1. Ni$_2$Co$_3$ (R-3m, #166), (11-20) surface, t$_{film}$ = 3.7 Å: PBEsol+DMFT electronic heat capacity coefficient γ 134.95 mJ/(mol K²)